DFT results

We ran HSE06 on Pb2CdSnTe4 [P4/mmm] (remark: doubtful) and found that its density of states within about 0.4 eV of the Fermi energy is 0.171 states/eV per atom. We ran PBEsol+SOC on Fe7Al2 [P-3m1] and found that its density of states within about 0.2 eV of the Fermi energy is 0.868 states/eV per atom, its largest local spin magnetic moment μ_spin is 2.265 μ_B and its maximum absolute local orbital moment is 0.063 μ_B. When RhSn4 [Ccce] is calculated with r2SCAN, the electric field gradient (EFG) Vzz at rhodium nuclei is 1.63 ×10²¹ V/m², the asymmetry parameter of the electric field gradient at Rh is 0.38, the electric field gradient (EFG) Vzz at tin nuclei is 11.0 ×10²¹ V/m² and the asymmetry parameter of the electric field gradient at Sn is 0.73. We ran r2SCAN+rVV10 on C11H9ClN4OS2 [P-1] and found that its average volume of carbon atoms by Bader partitioning is 9.6 Å³, its average volume of hydrogen atoms by Bader partitioning is 5.6 Å³, its average volume of oxygen atoms by Bader partitioning is 16.9 Å³, its average volume of nitrogen atoms by Bader partitioning is 14.0 Å³, its average volume of sulfur atoms by Bader partitioning is 26.0 Å³ and its average volume of chlorine atoms by Bader partitioning is 31.2 Å³. We ran r2SCAN + spin-orbit coupling on CB electrons in BaH2TeO2F4 [Pmn2_1] (remark: The electrons are so heavy that they may hop rather than move in bands, which the calculation assumes) and found that its thermoelectric power at 600 K and a carrier density of 1e+18 cm⁻³ is -803 uV/K, its thermoelectric power at 600 K and a carrier density of 1e+19 cm⁻³ is -604 uV/K, its thermoelectric power at 600 K and a carrier density of 1e+20 cm⁻³ is -406 uV/K and its thermoelectric power at 600 K and a carrier density of 1e+21 cm⁻³ is -204 uV/K. We ran HSE06 on Na incorporated on the Ca sublattice in orthorhombic Ca2Si (site 4c at 0.02 0.25 0.18) and found that its ε(0/-1) − Ev is 0.01 eV and its Ec − ε(0/-1) is 0.70 eV. We ran HSE06 on a learned potential's paths on diffusion of interstitial Ba in cubic BaSnO3 (ion charge: 2, path: the easiest) and found that its activation barrier for hopping is 0.70 eV. When Ti2AgC [R-3m] is calculated with r2SCAN, the enthalpy of formation is -0.53 eV per atom.